Simulation summary

| formula | space group | theory | remark | result |
|---|---|---|---|---|
| Pd4 Sb1 Sn3 Sr2 | P-4m2, No. 115 | r2SCAN | - | unit cell volume 234.5 Å³; number of atoms in the cell 10; volume per atom 23.45 Å³ |
| dysprosium orthotantalate (DyTaO4) | P2/c, No. 13 | MACE-MPA-0+D3(BJ) (machine-learned potential) | not the ground state | unit cell volume (12 atoms) 147.9 Å³ |
| Ga1 In1 Se1 Te1 | P1, No. 1 | rVV10 | - | unit cell volume 119.5 Å³; number of atoms in the cell 4; volume per atom 29.87 Å³ |
| Mg4 Ni1 Rh1 | Cmmm, No. 65 | HSE06 | - | unit cell volume 202.6 Å³; number of formula units Z 2 |
| lanthanum pyrosilicate (La2Si2O7) | C2/m, No. 12 | MACE-MPA-0 (machine-learned potential) | - | unit cell volume (22 atoms) 329.2 Å³; volume per atom 14.96 Å³ |
| B2 Fe5 Si1 | I4/mcm, No. 140 | PBE | - | unit cell volume 312.3 Å³; number of formula units Z 4 |
| PbSn4S5 | I4/mmm | PET-MAD-S 1.6 (machine-learned potential) | - | unit cell volume (20 atoms) 503.9 Å³ |
| Dy1 Li3 S3 | Pm, No. 6 | r2SCAN | - | unit cell volume (Z = 4) 544.0 Å³ |
| Co1 Ir3 | Imm2, No. 44 | r2SCAN | - | unit cell volume (Z = 2) 108.9 Å³ |
| F6 Ir1 Rb2 | P-3m1, No. 164 | r2SCAN | - | unit cell volume 146.2 Å³; number of formula units Z 1 |
| InGaAsSb | R3m | PBE | - | unit cell volume (hexagonal axes) 357.9 Å³; number of formula units Z 3 |
| V12Ga2SiGe | Fm-3 | r2SCAN | - | unit cell volume 850.7 Å³; number of formula units Z 4; volume per atom 13.29 Å³ |
| H6 Hf1 K2 O6 | R-3, No. 148 | r2SCAN+rVV10 | - | unit cell volume (hexagonal axes, Z = 3) 470.7 Å³ |
| F12 K1 Mn4 | R-3, No. 148 | r2SCAN+U | - | unit cell volume (hexagonal axes, 51 atoms) 745.6 Å³ |
| La4RhBr5 | C2/m | r2SCAN+rVV10 | - | unit cell volume (40 atoms) 1238 Å³; volume per atom 30.95 Å³ |
| Mo4ZrN4 | I4/m | PET-OMat-S (machine-learned potential) | - | unit cell volume 201.1 Å³; number of formula units Z 2 |
| H48 Ni13 Sr16 | Fm-3m, No. 225 | PBEsol | - | unit cell volume 3095 Å³; number of formula units Z 4; volume per atom 10.05 Å³ |
| In5 Pd2 Sr1 | Immm, No. 71 | r2SCAN | - | unit cell volume (16 atoms) 377.9 Å³; volume per atom 23.62 Å³ |
| PdAu3In3Sn3 | P3m1 | r2SCAN | - | unit cell volume 229.4 Å³; number of formula units Z 1 |
| silver antimony disulfide (AgSbS2) | Pnma, No. 62 | HSE06 | - | unit cell volume 385.0 Å³; number of formula units Z 4; volume per atom 24.06 Å³ |
| AgMg2AlS4 | I-42m | r2SCAN+rVV10 | - | unit cell volume (Z = 2) 346.9 Å³ |
| O2 Sr1 Ti1 | P4/mmm, No. 123 | r2SCAN+U | - | unit cell volume (Z = 1) 56.52 Å³ |
| gallium(III) arsenide (GaAs) | - | RPBE+D4 | - | unit cell volume 178.0 Å³; number of formula units Z 4; volume per atom 22.25 Å³ |
| Mo1 W1 | Cmmm, No. 65 | PET-MAD-S 1.6 (machine-learned potential) | - | unit cell volume (4 atoms) 63.44 Å³ |
| BiInTe2 | R3m | r2SCAN+rVV10 | - | unit cell volume (hexagonal axes, 12 atoms) 410.2 Å³ |
| LaRuSn3 | I4mm | PET-OMat-S (machine-learned potential) | - | unit cell volume 257.3 Å³; number of atoms in the cell 10 |
| As1 Au1 Li2 | F-43m, No. 216 | r2SCAN | - | unit cell volume (16 atoms) 245.0 Å³ |
| C17H10N4O5 | C2/c | r2SCAN+rVV10 | - | unit cell volume 1300 Å³; number of formula units Z 4 |
| Ta5Nb2W5 | C2/m | r2SCAN | - | unit cell volume 407.0 Å³; number of atoms in the cell 24 |
| Ca7CuAl17Se32 | P1 | r2SCAN | - | unit cell volume 1447 Å³; number of atoms in the cell 57; volume per atom 25.39 Å³ |
| CuFeS2 | P-4m2 | r2SCAN | doubtful | unit cell volume 65.10 Å³; number of atoms in the cell 4 |
| Ga1 La2 Te1 | R-3m, No. 166 | PBEsol | - | unit cell volume (hexagonal axes) 375.8 Å³; number of formula units Z 3; volume per atom 31.31 Å³ |